First-principles data

Calculations on AgNTe$_2$ in Cmmm with r2SCAN+rVV10 yield a field gradient Vzz (Te) of 41.7 ×10²¹ V/m² and a field gradient's asymmetry (Te) of 0.47.
With r2SCAN+U, we obtain for Ba$_2$FeWO$_6$ in Immm a field gradient Vzz (Ba) of -1.08 ×10²¹ V/m², a field gradient's asymmetry (Ba) of 0.79, a quadrupole coupling size (Ba) of 6.14 MHz, a highest NQR line (Ba) of 3.37 MHz, a field gradient Vzz (Fe) of 18.7 ×10²¹ V/m² and a field gradient's asymmetry (Fe) of 0.15.
With DFT-r2SCAN, we obtain for BaCa$_3$Mg$_2$ in P4/mmm a field gradient Vzz (Ba) of -8.25 ×10²¹ V/m², a quadrupole coupling size (Ba) of 47.1 MHz and a highest NQR line (Ba) of 23.5 MHz.
Calculations on FeNi2Pd6 in P-3 with DFT-r2SCAN yield a field gradient Vzz (Pd) of 2.85 ×10²¹ V/m², a field gradient's asymmetry (Pd) of 0.48, a quadrupole coupling size (Pd) of 45.5 MHz and a highest NQR line (Pd) of 13.1 MHz.
With DFT-r2SCAN, we obtain for PbTaSe$_2$ in P-6m2 a field gradient Vzz (Se) of 3.12 ×10²¹ V/m² and a field gradient's asymmetry (Se) of 0.00.
With DFT-r2SCAN, we obtain for Ca3Co2Cu2As4 in P-3m1 a field gradient Vzz (Co) of -0.86 ×10²¹ V/m², a field gradient's asymmetry (Co) of 0.33, a quadrupole coupling size (Co) of 8.75 MHz, a highest NQR line (Co) of 1.85 MHz, a field gradient Vzz (Cu) of 8.60 ×10²¹ V/m² and a field gradient's asymmetry (Cu) of 0.00.
Calculations on BiPtSbO₆ in P3̄1c, trigonal with DFT-r2SCAN yield a field gradient Vzz (Bi) of -13.2 ×10²¹ V/m², a field gradient's asymmetry (Bi) of 0.00, a quadrupole coupling size (Bi) of 135 MHz, a highest NQR line (Bi) of 22.5 MHz, a field gradient Vzz (Sb) of 7.06 ×10²¹ V/m² and a field gradient's asymmetry (Sb) of 0.00.
With r2SCAN+U+rVV10, we obtain for CoIrCl$_6$ in P1 a field gradient Vzz (Co) of 9.13 ×10²¹ V/m², a field gradient's asymmetry (Co) of 0.28, a quadrupole coupling size (Co) of 92.8 MHz and a highest NQR line (Co) of 19.7 MHz.
Calculations on Zr$_3$Ta$_3$FeGa$_2$ in P-62m with DFT-r2SCAN yield a field gradient Vzz (Zr) of 6.62 ×10²¹ V/m², a field gradient's asymmetry (Zr) of 1, a quadrupole coupling size (Zr) of 28.2 MHz, a highest NQR line (Zr) of 7.46 MHz, a field gradient Vzz (Ta) of 7.20 ×10²¹ V/m² and a field gradient's asymmetry (Ta) of 0.36.
With DFT-r2SCAN, we obtain for HfZrCu$_6$ in R-3 a field gradient Vzz (Hf) of 17.4 ×10²¹ V/m², a field gradient's asymmetry (Hf) of 0.00, a quadrupole coupling size (Hf) of 1419 MHz, a highest NQR line (Hf) of 304 MHz, a field gradient Vzz (Zr) of 6.38 ×10²¹ V/m² and a field gradient's asymmetry (Zr) of 0.00.
With r2SCAN+rVV10, we obtain for C16H12N2S in P-1 a field gradient Vzz (S) of -18.8 ×10²¹ V/m², a field gradient's asymmetry (S) of 0.94, a quadrupole coupling size (S) of 31.6 MHz and a highest NQR line (S) of 18.0 MHz.
With DFT-r2SCAN, we obtain for FePd$_2$ in Immm a field gradient Vzz (Fe) of -1.14 ×10²¹ V/m², a field gradient's asymmetry (Fe) of 0.17, a field gradient Vzz (Pd) of 3.81 ×10²¹ V/m², a field gradient's asymmetry (Pd) of 0.57, a quadrupole coupling size (Pd) of 60.8 MHz and a highest NQR line (Pd) of 17.3 MHz.
Calculations on VRh$_3$Al$_2$ in P4/mmm with DFT-r2SCAN yield a field gradient Vzz (V) of 1.01 ×10²¹ V/m², a field gradient's asymmetry (V) of 0.01, a quadrupole coupling size (V) of 1.27 MHz, a highest NQR line (V) of 0.272 MHz, a field gradient Vzz (Al) of -0.27 ×10²¹ V/m² and a field gradient's asymmetry (Al) of 0.06.
With DFT-r2SCAN, we obtain for Mg$_2$Rh$_3$In$_3$ in Immm a field gradient Vzz (Mg) of 0.86 ×10²¹ V/m², a field gradient's asymmetry (Mg) of 0.07, a quadrupole coupling size (Mg) of 4.16 MHz and a highest NQR line (Mg) of 1.25 MHz.
With r2SCAN+rVV10, we obtain for Tl$_4$TeBr$_2$ in I-42d a field gradient Vzz (Tl) of -11.8 ×10²¹ V/m², a field gradient's asymmetry (Tl) of 0.61, a field gradient Vzz (Te) of -2.09 ×10²¹ V/m², a field gradient's asymmetry (Te) of 0.00, a field gradient Vzz (Br) of 1.59 ×10²¹ V/m² and a field gradient's asymmetry (Br) of 0.40.
Calculations on Rh$_2$Te$_3$ in R-3c with DFT-r2SCAN yield a field gradient Vzz (Rh) of 1.34 ×10²¹ V/m², a field gradient's asymmetry (Rh) of 0.00, a field gradient Vzz (Te) of -18.6 ×10²¹ V/m² and a field gradient's asymmetry (Te) of 0.13.